Q: What does r2SCAN+rVV10 give for C10H9Cl2N3Zn [P-1]?
A: The energy above hull is 186 meV/atom, the cohesive energy is 4.89 eV/atom and the density is 1.87 g/cm³.

Q: What does r2SCAN+U give for Cl₆NpTl [P3̄1c, no. 163]?
A: The energy above hull is 77 meV/atom and the density is 4.13 g/cm³.

Q: What does r2SCAN+U give for F₆HgNi [R3̄, no. 148]?
A: The energy above hull is 0.0 meV/atom, the density is 6.16 g/cm³ and the formation energy with spin-orbit coupling is -1.601 eV/atom.

Task: estimate the r2SCAN+rVV10 result for BrCaCl₂Rb [P4mm, no. 99].
Answer: energy above hull 28 meV/atom, cohesive energy 3.91 eV/atom and density 2.84 g/cm³

Task: estimate the r2SCAN+rVV10 result for C5H4O2N2 [P21/m].
Answer: energy above hull 229 meV/atom, cohesive energy 5.16 eV/atom and density 1.69 g/cm³

Task: estimate the r2SCAN result for GdKNaNbO₅ [P4/nmm, no. 129].
Answer: energy above hull 0.0 meV/atom, cohesive energy 5.86 eV/atom and density 4.95 g/cm³

Task: estimate the r2SCAN+U result for Ba3V4(PO4)6 [P21].
Answer: energy above hull 0.0 meV/atom and density 4.03 g/cm³

Task: estimate the r2SCAN result for KNaNdO₅Ta [P4/nmm, no. 129] (remark: 4f levels left out).
Answer: energy above hull 0.0 meV/atom, density 5.71 g/cm³ and formation energy with spin-orbit coupling -2.958 eV/atom

Q: What does r2SCAN give for NpO₆PuSr₂ [P2₁/c, no. 14]?
A: The energy above hull is 9 meV/atom, the cohesive energy is 6.21 eV/atom, the density is 7.92 g/cm³ and the formation energy with spin-orbit coupling is -3.404 eV/atom.

Q: What does r2SCAN give for Na₅Sn₃Tl [P2₁/c, no. 14]?
A: The energy above hull is 0.0 meV/atom, the cohesive energy is 2.17 eV/atom, the density is 4.12 g/cm³ and the formation energy with spin-orbit coupling is -0.261 eV/atom.

Q: What does r2SCAN+rVV10 give for HoK₂PmTe₄ [P2/m, no. 10] (remark: 4f levels left out)?
A: The energy above hull is 3 meV/atom, the density is 5.26 g/cm³ and the formation energy with spin-orbit coupling is -1.644 eV/atom.

Q: What does r2SCAN+U give for Cu₂Fe₂O₁₃Sr₂Y₄ [C2/c, no. 15]?
A: The energy above hull is 6 meV/atom and the density is 5.53 g/cm³.

Q: What does r2SCAN+rVV10 give for CuKPaTe₃ [Cmcm, no. 63]?
A: The energy above hull is 0.0 meV/atom, the cohesive energy is 4.21 eV/atom, the density is 6.22 g/cm³ and the formation energy with spin-orbit coupling is -0.961 eV/atom.

Task: estimate the r2SCAN result for NpO₆Ti₂ [C2/m, no. 12].
Answer: energy above hull 0.0 meV/atom, cohesive energy 6.88 eV/atom, density 6.39 g/cm³ and formation energy with spin-orbit coupling -3.460 eV/atom

Task: estimate the r2SCAN+rVV10 result for HgK₄P₂ [R3̄m, no. 166].
Answer: energy above hull 0.0 meV/atom, cohesive energy 2.13 eV/atom, density 2.84 g/cm³ and formation energy with spin-orbit coupling -0.495 eV/atom

Task: estimate the r2SCAN+rVV10 result for Na6ZnBr6Cl2 [Fm-3m].
Answer: energy above hull 25 meV/atom, cohesive energy 3.04 eV/atom and density 3.29 g/cm³